Simulation summary

DFT-r2SCAN predicts that Fe3Si4 [C2/m] has a calculated band gap of 0.00 eV.